SiGe/Hf0.7Mg0.3O1.24N0.31 interface; r2SCAN meta-GGA (remark: a learned potential made the glass; this method failed its lab check); insulator density: 8.046 g/cm³; insulator's optical permittivity: 4.381
gallium nitride/P0.9Ta0.1O2.5 interface; r2SCAN meta-GGA (remark: a learned potential made the glass); insulator density: 2.256 g/cm³; insulator's optical permittivity: 2.080
4H-SiC/Al0.5La0.5O1.29N0.14 interface; r2SCAN meta-GGA (remark: a learned potential made the glass); insulator density: 4.87 g/cm³; insulator's optical permittivity: 3.64
gallium nitride/Pr0.8Be0.2O0.85N0.37 interface; r2SCAN meta-GGA (remark: a learned potential made the glass); insulator density: 5.993 g/cm³; insulator's optical permittivity: 4.992